LiAgPb (space group No. 194) by DFT (r2SCAN) → average volume per atom 21.3 Å^3/atom
BaSrCaMg (space group No. 99), m/n superlattice, m = 1, n = 1 by OFR2 → average volume per atom 43.7 Å^3/atom
Ga7As4Sb3 (space group R3m) by DFT (r2SCAN) → average volume per atom 25.4 Å^3/atom
KCaI2Br (space group No. 63) by vdW-DF-C09 → average volume per atom 35.7 Å^3/atom